Sr4LaO(BO3)3 in Cm, electrons | HSE06+SOC | largest ratio of power factor to scattering time at 300 K 3.1 ×10¹⁰ W/(m K² s) | largest ratio of power factor to scattering time at 600 K 8.0 ×10¹⁰ W/(m K² s) | largest ratio of power factor to scattering time at 900 K 13 ×10¹⁰ W/(m K² s)
Br₆In₂LiPu in R-3, No. 148 | r²SCAN+rVV10 | abs(m_spin) on Pu (SOC) 4.63 μB | total spin moment (SOC included) 4.86 μB per formula unit
PtScSr in P4/nmm, No. 129 | r2SCAN meta-GGA | magnetic moment 0.0 μB/atom
SrVSiO5 in C2/c | r²SCAN+U | magnetic moment 0.0 μB/atom
AcKO₃Pt in C2/m, No. 12 | r2SCAN meta-GGA | electron DOS mass mde 2.1 m_e | Nc at 300 K 7.7e+19 cm^-3 | gap to the next-higher conduction band 0.10 eV | mh 2.6 m_e | hole DOS mass mdh 7.1 m_e | effective density of states in the valence band at 300 K 4.7e+20 cm^-3
Mo₄Ta₂W₃ in P-3m1, No. 164 | DFT (PBEsol) | Voigt–Reuss–Hill shear modulus 127.3 GPa | Young's modulus (Voigt–Reuss–Hill average) 331.9 GPa | elastic stiffness c11 445.7 GPa | elastic stiffness c12 186.3 GPa | elastic stiffness c13 216.7 GPa | elastic stiffness c33 407.3 GPa
HfNi₉Ti₂ in P4/mmm, No. 123 | r2SCAN meta-GGA (remark: metallic, and in good metals electrons carry most of the heat) | B/G ratio 2.03 | longitudinal elastic wave velocity (vl) 6.05 km s⁻¹ | transverse acoustic velocity 3.30 km s⁻¹ | average speed of sound 3.68 km s⁻¹ | Debye characteristic temperature 481 K | minimum lattice thermal conductivity κ_min 1.4 W m⁻¹ K⁻¹
Pd₅Re in Cmmm, No. 65, -2.4% biaxial strain in the (001) plane | PET-OMat-S (machine-learned potential) | energy difference ΔE with respect to the unstrained lattice 14.81 meV/atom | mean in-plane stress σ∥ (positive = tensile) -6.749 GPa
HfZrMoAu in P4mm | r2SCAN meta-GGA | asymmetry parameter η of the Hf EFG tensor 0.00 | main component Vzz of the EFG tensor at Zr 3.34 ×10²¹ V/m² | asymmetry parameter η of the Zr EFG tensor 0.00
AlAsBiO₆ in P-31c, No. 163, hole carriers | r²SCAN+SOC (remark: The undoped crystal's own electrons and holes change the coefficient by 10 μV/K or more up to 10²¹ per cm³ at 300 K, up to 10²¹ at 600 K and up to 10²¹ at 900 K, and the second set's often at heavier doping and lower temperature too. Those values hang on the overlap, and on giving electrons and holes the same relaxation time. r2SCAN can close a real gap. HSE06 gives these bands no gap) | Seebeck coefficient α for a doping density of 1e+18/cm³ at 300 K 3 μV/K | Seebeck coefficient α for a doping density of 1e+19/cm³ at 300 K 3 μV/K | Seebeck coefficient α for a doping density of 1e+20/cm³ at 300 K 6 μV/K | Seebeck coefficient α for a doping density of 1e+21/cm³ at 300 K 26 μV/K
CuAg4 in P4/nmm | r2SCAN meta-GGA | mean interband ε″ (800–2500 nm) 4.2
a-SiO₂/largely crystalline HfO₂ with a mixed DyO_x–NdO_x layer (50% Dy, 50% Nd) | r²SCAN with HSE06's opening (remark: a learned potential made the glass; 4f levels left out) | theoretical energy gap of the slab 5.003 eV